DFT results

HSE06 run on C10H8CoN6O4S2 [P-1] finished: electronic permittivity = 3.42, refractive index = 1.85, birefringence = 0.357, reflectance below the gap = 0.089, electronic polarisability = 35.9 Å³ per formula unit
r2SCAN run on Ti3SnO8 [Immm] (remark: has imaginary modes) finished: electronic permittivity = 6.09, refractive index = 2.47, birefringence = 0.255, reflectance below the gap = 0.179, electronic polarisability = 19.5 Å³ per formula unit, highest polar longitudinal frequency = 798 cm-1
r2SCAN run on KInW2O8 [P-3m1, trigonal] finished: electronic permittivity = 2.82, lowest optical vibration at Γ = 42 cm⁻¹, highest vibration at Γ, with the longitudinal shift = 1018 cm⁻¹
HSE06 run on half-Heusler ZrPtSn finished: electronic permittivity = 14.7, refractive index = 3.84, birefringence = 0.000, reflectance below the gap = 0.344, electronic polarisability = 12.7 Å³ per formula unit
r2SCAN run on ScAlO3 perovskite finished: electronic permittivity = 4.11, lowest optical vibration at Γ = 151 cm⁻¹, highest vibration at Γ, with the longitudinal shift = 813 cm⁻¹, mean frequency of the polar vibrations = 284 cm⁻¹
HSE06 run on GeSbSe [C2/m, monoclinic] finished: electronic permittivity = 12.1, refractive index = 3.48, birefringence = 0.695, reflectance below the gap = 0.307, electronic polarisability = 16.0 Å³ per formula unit
r2SCAN run on Sr3ZnPtO6 [R-3c, rhombohedral] finished: electronic permittivity = 4.34, ionic permittivity = 8.74, refractive index = 2.08, birefringence = 0.153, reflectance below the gap = 0.123, electronic polarisability = 18.8 Å³ per formula unit
r2SCAN run on orthorhombic CsReO4 finished: electronic permittivity = 2.61, ionic permittivity = 3.43, refractive index = 1.61, birefringence = 0.009, reflectance below the gap = 0.055, electronic polarisability = 10.3 Å³ per formula unit